DFT results

r2SCAN and r2SCAN+rVV10 gives KZnSb (P6$_{3}$/mmc) a high-frequency relative permittivity of 9.40, an ionic dielectric constant of 2.99, a RI of 3.07, a birefringence δ of 1.265, a reflectivity below the band gap of 0.258 and an electronic contribution to the polarizability of 16.0 Å³ per formula unit.
DFT-r2SCAN gives sodalite-type Cd$_{4}$Al$_{6}$O$_{12}$S a high-frequency relative permittivity of 3.07, an ionic dielectric constant of 3.59, a RI of 1.75, a birefringence δ of 0.000, a reflectivity below the band gap of 0.075 and an electronic contribution to the polarizability of 33.7 Å³ per formula unit.
DFT-r2SCAN predicts that cubic YOF (F-43m) has a high-frequency relative permittivity of 3.33, an ionic dielectric constant of 10.1, a RI of 1.83, a birefringence δ of 0.000, a reflectivity below the band gap of 0.085 and an electronic contribution to the polarizability of 4.07 Å³ per formula unit. In experiments on YOF (orthorhombic), the refractive index is 1.76 (at 589 nm).
DFT-HSE06 gives C$_{12}$H$_{18}$ (P$\bar{1}$) a high-frequency relative permittivity of 2.78, a RI of 1.67, a birefringence δ of 0.243, a reflectivity below the band gap of 0.062 and an electronic contribution to the polarizability of 20.1 Å³ per formula unit.
r2SCAN shifted to the HSE06 gap gives NaPtO(SO$_{4}$) (C2/c) a high-frequency relative permittivity of 9.74, a long-wavelength birefringence of 3.111, a Δn at 589 nm of 1.426, a photon energy hν at the 1 per micron onset of direct absorption of 1.49 eV and a calculated optical absorption onset relative to E$_{g}$ of 0.00 eV.
DFT-HSE06 predicts that Sr$_{4}$VMoO$_{8}$ (C2/m) has a high-frequency relative permittivity of 5.22, a RI of 2.28, a birefringence δ of 0.473, a reflectivity below the band gap of 0.153 and an electronic contribution to the polarizability of 26.9 Å³ per formula unit.
DFT-HSE06 gives In(TeO$_{3}$)Br (P2$_{1}$/c) a high-frequency relative permittivity of 4.19, a RI of 2.05, a birefringence δ of 0.215, a reflectivity below the band gap of 0.118 and an electronic contribution to the polarizability of 12.7 Å³ per formula unit.
DFT-HSE06 predicts that MnCr$_{2}$Se$_{4}$ (C2/m) has a high-frequency relative permittivity of 10.0, a RI of 3.17, a birefringence δ of 0.339, a reflectivity below the band gap of 0.271 and an electronic contribution to the polarizability of 25.7 Å³ per formula unit.
DFT-HSE06 predicts that Y$_{6}$MgSi$_{2}$S$_{14}$ (P3) has a high-frequency relative permittivity of 6.14, a RI of 2.48, a birefringence δ of 0.017, a reflectivity below the band gap of 0.180 and an electronic contribution to the polarizability of 72.2 Å³ per formula unit.
PBE0 predicts that Ca2GeO4 (Pnma) has a high-frequency relative permittivity of 2.86, a lowest Γ-point optical vibrational wavenumber of 71 cm⁻¹ and a highest phonon frequency at Γ with the non-analytical term correction of 820 cm⁻¹.
r2SCAN+U and HSE06 gives RbMnZrF$_{7}$ (Cmcm) (remark: has imaginary modes) a high-frequency relative permittivity of 2.20, an ionic dielectric constant of 6.14, a RI of 1.48, a birefringence δ of 0.011, a reflectivity below the band gap of 0.038 and an electronic contribution to the polarizability of 10.4 Å³ per formula unit.
r2SCAN+U and HSE06 gives CaNi(CO3)2 (R-3) a high-frequency relative permittivity of 2.90, an ionic dielectric constant of 4.59, a RI of 1.70, a birefringence δ of 0.207, a reflectivity below the band gap of 0.068 and an electronic contribution to the polarizability of 9.76 Å³ per formula unit.